{"formula": "BaTi5O11 (barium pentatitanate)", "sg": "P21/c", "xc": "r2SCAN", "electronic dielectric constant": 5.41, "lattice contribution to the static dielectric constant": 43.9, "RI": 2.33, "birefringence magnitude": 0.071, "sub-gap reflectivity R": 0.159, "electronic polarizability [Å³ per formula unit]": 28.6}
{"formula": "C10H16MgO14", "sg": "P2/m", "xc": "r2SCAN+rVV10", "occupation n_1s per H atom": 0.4, "centre of gravity of the occupied H 1s states with respect to the top of the valence band [eV]": -6.52, "occupation n_2p per C atom": 2.4, "centre of gravity of the occupied C 2p states with respect to the top of the valence band [eV]": -4.95, "occupation n_2p per O atom": 4.9, "centre of gravity of the occupied O 2p states with respect to the top of the valence band [eV]": -3.26}
{"formula": "NaLa2CuS4", "sg": "Cmcm", "xc": "r2SCAN+rVV10", "effective electron mass in the a direction [m0]": 0.43, "electron m* (∥ b) [m0]": 0.94, "effective electron mass in the c direction [m0]": 3.8}
{"formula": "ottemannite ditin trisulfide", "xc": "PBEsol, with the gap widened to HSE06's", "optical dielectric constant ε∞ with the gap opened to match HSE06": 8.9, "static relative permittivity εr with the bandgap opened to match HSE06": 20.7}
{"formula": "Sc2Hf2O7", "sg": "Fd-3m", "xc": "r2SCAN", "remark": "doubtful: two programs disagree under PBEsol", "theoretical direct band gap [eV]": 2.664}
{"formula": "Y2RhPt3Ge4", "sg": "P-4m2", "xc": "r2SCAN", "E_form [eV/atom]": -0.95}
{"formula": "Ca4Ga2Ge5", "sg": "P2/m", "xc": "r2SCAN", "E_form [eV/atom]": -0.57}
{"formula": "LuScTe2", "sg": "P-3m1", "case": "at the lattice parameters of LuScSe2", "xc": "r2SCAN", "density of states N(E) averaged over approximately EF ± 0.4 eV [states/eV per atom]": 0.378}
{"formula": "MgBeBN", "sg": "P-3m1", "xc": "r2SCAN", "average volume per atom [A^3/atom]": 8.3}
{"formula": "ScCu4Al", "sg": "F-43m", "xc": "HSE12s", "theoretical bandgap energy [eV]": 0.00}
{"formula": "Fr2MnTiS4", "sg": "Fddd", "xc": "r2SCAN+rVV10", "electron density-of-states effective mass [m0]": 3.2, "effective density of states at the conduction band edge at 300 K [cm⁻³]": 1.4e+20, "spacing of the two lowest conduction bands in the spin channel of the CBM [eV]": 0.25, "effective mass (holes) [m0]": 2.9, "hole DOS effective mass [m0]": 5.0, "valence band effective density of states Nv at 300 K [cm⁻³]": 2.8e+20}
{"formula": "gallium replacing silicon at the interface between PtSi(001) and Si(001)", "case": "areal density 0.84 × 10¹⁴ cm⁻²", "xc": "HSE06", "remark": "an idealized interface; the same calculation in r2SCAN failed its lab check", "energy with respect to the main interfacial site when replacing Si in the silicon interior [eV]": 1.47, "solute energy relative to the main interface site (Si site, third atomic layer on the Si side) [eV]": 1.01, "solute energy relative to the main interface site (substituted for Si, second atomic layer on the PtSi side) [eV]": 0.00, "energy to move the impurity from the main interface site to the Si site in the fourth atomic layer of PtSi [eV]": -0.02, "ΔE (substituting for Si in bulk PtSi, relative to the main interface site) [eV]": -0.06}
{"formula": "Pd6AuAg", "sg": "P4/mmm", "case": "neutral Pd on the Ag site (Pd_Ag), 32-atom simulation cell", "xc": "r2SCAN", "average outward movement of the atoms coordinating the defect site [Å]": -0.015, "maximum change in position of a host atom [Å]": 0.017}
{"formula": "Sr2NbN3", "sg": "C2/c", "case": "holes", "xc": "HSE06 + SOC", "thermopower at 900 K for a doping level of 1e+18 cm⁻³ [μV/K]": 786, "thermopower at 900 K for a doping level of 1e+19 cm⁻³ [μV/K]": 588, "thermopower at 900 K for a doping level of 1e+20 cm⁻³ [μV/K]": 390, "thermopower at 900 K for a doping level of 1e+21 cm⁻³ [μV/K]": 196}
{"formula": "zinc-blende InAs", "sg": "F-43m", "xc": "r2SCAN+D4", "ωTO(Γ) [cm^-1]": 213, "experiment": "zone-centre TO phonon 217.3 cm⁻¹ (cubic, 298 K, Raman scattering)"}
{"formula": "Rb4La4Ta6ReSbO28", "sg": "Cm", "case": "(111)-oriented surface", "xc": "r2SCAN", "remark": "may be polar", "surface energy γ [J m⁻²]": 0.75}
{"formula": "SiCNH glass (atomic ratio Si:C:N:H = 16:63:7:14, ρ = 2.438 g/cm³)", "xc": "r2SCAN+rVV10", "remark": "a learned potential made the glass; this method failed its lab check; its conductivities tend to be low", "Allen–Feldman thermal conductivity κAF at T = 100 K [W m-1 K-1]": 0.429, "Allen–Feldman thermal conductivity κAF at T = 150 K [W m-1 K-1]": 0.711, "Allen–Feldman thermal conductivity κAF at T = 200 K [W m-1 K-1]": 0.947, "Allen–Feldman thermal conductivity κAF at T = 250 K [W m-1 K-1]": 1.14, "Allen–Feldman thermal conductivity κAF at T = 400 K [W m-1 K-1]": 1.49, "Allen–Feldman thermal conductivity κAF at T = 500 K [W m-1 K-1]": 1.63}
{"formula": "Sn4Bi2P", "sg": "R-3m", "xc": "r2SCAN+rVV10", "Vzz at the Bi nucleus [×10²¹ V/m²]": 3.76, "asymmetry parameter of the electric field gradient at Bi": 0.00, "absolute value of eQV_zz/h at the bismuth nucleus [MHz]": 38.4, "frequency of the uppermost Bi NQR line [MHz]": 6.40, "Vzz at the P nucleus [×10²¹ V/m²]": -2.79, "asymmetry parameter of the electric field gradient at P": 0.00}
{"formula": "Tl6UO6", "sg": "R-3", "xc": "r2SCAN shifted to the HSE06 gap", "index of refraction at 589 nm for light polarized perpendicular to the c-axis": 2.67, "refractive index for 589 nm light polarised parallel to the c-axis": 2.60}
{"formula": "VW4Ge2Si", "sg": "I4/mcm", "case": "(210) surface", "xc": "r2SCAN", "surface energy γ [J m⁻²]": 2.24}
{"formula": "K5ThF9", "sg": "Cmc21", "xc": "r2SCAN", "NLO coefficient d_powder [pm/V]": 0.06, "max. d_SHG (all polarizations parallel) [pm/V]": 0.11, "Miller δ [pm/V]": 0.050}
{"formula": "Ba2Ru2ZnSb4", "sg": "Cm", "xc": "r2SCAN", "ρ_calc [g/cm³]": 6.93, "energy relative to competing phases [meV per atom]": 78, "cohesive energy of the solid [eV/atom]": 3.76, "DOS at the Fermi level [per eV per atom]": 0.22}
{"formula": "Mg2Co2Sn", "sg": "P4/mbm", "xc": "r2SCAN", "absolute value of eQV_zz/h at the cobalt nucleus [MHz]": 64.2, "frequency of the uppermost Co NQR line [MHz]": 13.5, "Vzz at the Sn nucleus [×10²¹ V/m²]": 19.6, "asymmetry parameter of the electric field gradient at Sn": 0.00}
{"formula": "Ta3C2", "sg": "R-3m", "xc": "r2SCAN", "unscreened free-carrier plasma energy ħω_p [eV]": 5.31, "minimum unscreened plasma energy over polarizations [eV]": 4.57, "first (lowest) plasmon energy [eV]": 22.83, "solar absorptance of an opaque sample [%]": 42, "daylight transmittance of a 10 nm film [%]": 22, "hyperbolic window width [eV]": 0.00}